As1 Gd1 (Fm-3m) / RPBE / cell volume 210.8 Å³ / number of formula units Z 4